First-principles data

Calculations on trigonal Mn₃Co₂Ge₅ [P3m1] with DFT (r2SCAN) yield a unit cell volume of 474.3 Å³ and a number of formula units Z of 3.
With DFT (r2SCAN), we obtain for monoclinic WNi₂Rh₂ [C2/m] a unit cell volume (Z = 2) of 128.6 Å³ and a volume per atom of 12.86 Å³.
With hybrid DFT (HSE06), we obtain for trigonal In₃N₂As [P3m1] a unit cell volume of 228.9 Å³, a number of atoms in the cell of 12 and a volume per atom of 19.08 Å³.
Calculations on monoclinic PtPd₂NiSi₄ [Pm] with DFT-PBEsol yield a unit cell volume (8 atoms) of 111.9 Å³ and a volume per atom of 13.98 Å³.
Calculations on orthorhombic La₂IrSi₃ [Fddd] with r2SCAN+rVV10 yield a unit cell volume (96 atoms) of 2075 Å³.
Calculations on trigonal CaMg₅Se₆ [P31m] with DFT-PBEsol yield a unit cell volume (Z = 1) of 328.0 Å³.
Calculations on GeAs3 [Im-3m] with MACE-MPA-0 (machine-learned potential) yield a unit cell volume (8 atoms) of 161.5 Å³.
Calculations on rhombohedral Y₂PdZnO₆ [R-3] with DFT-PBEsol yield a unit cell volume (hexagonal axes) of 346.4 Å³ and a number of formula units Z of 3.
With r2SCAN+rVV10, we obtain for trigonal TaNb₂Te₄Se₂ [P3m1] a unit cell volume of 239.3 Å³, a number of atoms in the cell of 9 and a volume per atom of 26.59 Å³.
Calculations on rhombohedral HfZrC [R3m] with DFT (r2SCAN) yield a unit cell volume (hexagonal axes) of 151.4 Å³ and a number of atoms in the cell of 9.
Calculations on monoclinic RbKNaInCl₆ [P2₁] with HSEsol yield a unit cell volume (20 atoms) of 577.4 Å³.
With DFT-PBEsol, we obtain for SnSTe [F-43m] a unit cell volume of 1341 Å³ and a number of formula units Z of 16.